Simulation summary

## Ba2AlSn3 in Cm
r2SCAN results
E above hull: 37 meV per atom
cohesive energy of the solid: 3.51 eV atom⁻¹
D(EF): 0.44 per eV per atom
unrenormalised electronic heat capacity coefficient: 6.18 mJ/(mol K²)
calculated density: 5.29 g/cm³
ΔEf with SOC: -0.605 eV atom⁻¹

## AuYSi in P63/mmc, No. 194
r2SCAN results
E above hull: 0.0 meV per atom
cohesive energy of the solid: 4.99 eV atom⁻¹
D(EF): 0.44 per eV per atom
unrenormalised electronic heat capacity coefficient: 3.09 mJ/(mol K²)
calculated density: 8.40 g/cm³
ΔEf with SOC: -0.951 eV atom⁻¹

## Pd4MnMg2Sb in R-3m, No. 166
r2SCAN results
E above hull: 35 meV per atom
cohesive energy of the solid: 3.80 eV atom⁻¹
D(EF): 0.29 per eV per atom
unrenormalised electronic heat capacity coefficient: 5.36 mJ/(mol K²)
calculated density: 8.34 g/cm³
ΔEf with SOC: -0.595 eV atom⁻¹

## AlZn2Y in Cmcm, No. 63
r2SCAN results
E above hull: 5 meV per atom
cohesive energy of the solid: 3.12 eV atom⁻¹
D(EF): 0.28 per eV per atom
unrenormalised electronic heat capacity coefficient: 2.68 mJ/(mol K²)
calculated density: 5.53 g/cm³

## AlGaMnSe4 in I-4, No. 82
r2SCAN+rVV10 results
phonon contribution to the entropy (T = 50 K): 32.2 J/(mol K)
phonon contribution to the entropy (T = 100 K): 87.5 J/(mol K)
phonon contribution to the entropy (T = 200 K): 177.1 J/(mol K)
phonon contribution to the entropy (T = 298 K): 239.4 J/(mol K)
phonon contribution to the entropy (T = 600 K): 357.0 J/(mol K)
phonon contribution to the entropy (T = 1000 K): 444.5 J/(mol K)

## NiCo8Nb3 in P3m1, No. 156, at a pressure of 12 GPa
PBEsol+DMFT results
coefficient of the T-linear term in the electronic heat capacity: 61.48 mJ/(mol K²)

## Ba6Pd2Au in C2/m
r2SCAN+rVV10 results
E above hull: 8 meV per atom
cohesive energy of the solid: 3.34 eV atom⁻¹
D(EF): 0.72 per eV per atom
unrenormalised electronic heat capacity coefficient: 15.39 mJ/(mol K²)
calculated density: 5.03 g/cm³
ΔEf with SOC: -0.442 eV atom⁻¹

## Y2AgSi in Amm2
r2SCAN results
E above hull: 42 meV per atom
cohesive energy of the solid: 4.53 eV atom⁻¹
D(EF): 0.51 per eV per atom
unrenormalised electronic heat capacity coefficient: 4.76 mJ/(mol K²)
calculated density: 5.47 g/cm³

## InAuNi in Imma, No. 74
PBEsol+DMFT results
coefficient of the T-linear term in the electronic heat capacity: 3.594 mJ/(mol K²)

## Au6TiY2 in P6/mmm, No. 191
PBEsol+DMFT results
coefficient of the T-linear term in the electronic heat capacity: 23.400 mJ/(mol K²)

## Sn2Sc5Ge2 in Cmce, No. 64
r2SCAN results
E above hull: 0.0 meV per atom
cohesive energy of the solid: 4.66 eV atom⁻¹
D(EF): 0.35 per eV per atom
unrenormalised electronic heat capacity coefficient: 7.29 mJ/(mol K²)
calculated density: 5.09 g/cm³
ΔEf with SOC: -0.833 eV atom⁻¹

## amorphous Zr87Hf13 oxide
r2SCAN+rVV10 results
remark: a learned potential made the glass
vibrational entropy at 300 K: 2.29 k_B per atom
zero-point energy: 67.9 meV per atom

## CoZrHfAs (100) surface in P21/m, No. 11, 9.9 Å thin film
PBEsol+DMFT results
coefficient of the T-linear term in the electronic heat capacity: 9.528 mJ/(mol K²)

## ZrMo3Se8 in P-3m1, No. 164
PBEsol+DMFT results
coefficient of the T-linear term in the electronic heat capacity: 12.95 mJ/(mol K²)

## PtTi5Sb3 in P63/mcm, No. 193
r2SCAN results
E above hull: 12 meV per atom
cohesive energy of the solid: 4.74 eV atom⁻¹
D(EF): 0.59 per eV per atom
unrenormalised electronic heat capacity coefficient: 12.60 mJ/(mol K²)
calculated density: 8.15 g/cm³
ΔEf with SOC: -0.656 eV atom⁻¹

## Zn2Au4ScLa in R-3m, No. 166
r2SCAN results
E above hull: 66 meV per atom
cohesive energy of the solid: 3.72 eV atom⁻¹
D(EF): 0.59 per eV per atom
unrenormalised electronic heat capacity coefficient: 11.12 mJ/(mol K²)
calculated density: 11.49 g/cm³
ΔEf with SOC: -0.668 eV atom⁻¹